First-principles data

At the r2SCAN meta-GGA level, Sr2PdAg (space group Amm2) shows a net magnetic moment of 0.00 μB/atom.
At the r2SCAN+rVV10 level, K2MgH4 (space group I4/mmm) (gap: HSE06, wavelength: 589, thickness: 500) shows a computed Kane energy of the transition across the least direct gap of 0.92 eV.
According to r2SCAN meta-GGA, cesium hexafluoroniobate (space group Fm$\bar{3}$m) has a formation energy of -3.39 eV/atom.
At the PET-OMat-S (machine-learned potential) level, rock-salt barium sulfide (space group Fm$\bar{3}$m) (biaxial ε$_{∥}$ = +1.5%, (111) plane) shows an energy relative to the unstrained cell of 3.226 meV/atom and a mean in-plane stress, positive in tension of 1.012 GPa.
According to r2SCAN+rVV10, 1H-CaAlSi (space group P-6m2) has a formation energy of -0.45 eV/atom.
At the r2SCAN meta-GGA level, ThAu$_{2}$P$_{2}$ (space group P$\bar{3}$m1) shows a volume of 20.8 Å³/atom.
At the GGA-PBEsol level, AgCuAl (space group F$\bar{4}$3m) shows a volume of 16.5 Å³/atom.
According to rev-vdW-DF2, ZnSb$_{2}$Br$_{2}$ (space group R$\bar{3}$m) has a formation energy of -0.42 eV/atom.
At the r2SCAN meta-GGA level, Fe$_{6}$Ni$_{2}$C (space group Fm$\bar{3}$m) shows a formation energy of 0.12 eV/atom.
According to r2SCAN+rVV10, AgSn$_{2}$F$_{5}$ (space group I4/mmm) has a volume of 15.8 Å³/atom.
At the r2SCAN meta-GGA level, the (001) facet of SrPtP (space group P2$_{1}$/c) shows a surface energy of 0.72 J/m2.
At the GGA-PBE level, CoFe3O6 (space group R3) shows a computed band gap of 0.00 eV.
According to PET-MAD-S 1.6 (machine-learned potential), chalcopyrite zinc tin arsenide (space group I$\bar{4}$2d) has a formation energy of -0.26 eV/atom. In experiments on it, the formation enthalpy is -58.6 kJ/mol, or -0.152 eV/atom.
At the r2SCAN+rVV10 level, NaInSi2As4 (space group I-4) shows a formation energy of -0.20 eV/atom.
According to r2SCAN meta-GGA, hexagonal ReB2 (space group P63/mmc) has a density of states within about 0.2 eV of the Fermi level of 0.197 states/eV per atom.
According to r2SCAN's bands fitted to HSE06's (with spin-orbit coupling), Be2GeO4 (space group P-1) (temperature: 300, bands: hse06, carriers: electrons, doping: 19) has a band gap of the bands used, in HSE06 with spin-orbit coupling of 5.50 eV.
At the GGA-PBEsol level, LiRhAl$_{2}$ (space group Fm$\bar{3}$m) shows a formation energy of -0.70 eV/atom.
According to GGA-PBEsol, a neutral C-on-Si antisite defect (CSi) in MoSiC$_{2}$ (space group P6$_{3}$mc) (calculated in a cell of 32 atoms) has a density of states within about 0.4 eV of the Fermi level of 0.525 states/eV per atom.
According to r2SCAN+rVV10, Mn$_{2}$PN$_{3}$ (space group P3$_{1}$) has a density of 4.71 g/cm³, an energy above competing phases of 19 meV/atom and a cohesive energy of 4.85 eV/atom.
According to r2SCAN+rVV10, GdWO4Br (space group C2/m) (remark: the magnetic order is undecided) has a net magnetic moment of 0.00 μB/atom.
According to r2SCAN, of the electrons alone, at long wavelengths, Na2CaB2O5 (space group C2) has a refractive index of 1.587 and a birefringence of 0.134.
At the HSE06 hybrid DFT level, YbMgS$_{2}$ (space group R$\bar{3}$m) shows a computed band gap of 1.73 eV.
According to r2SCAN meta-GGA, K$_{2}$Ir$_{3}$ZnP$_{4}$ (space group C222) (spin-paired calculation) has a formation energy of -0.55 eV/atom.
At the r2SCAN meta-GGA level, LaAuSn (space group P6$_{3}$mc) shows a formation energy of -0.96 eV/atom.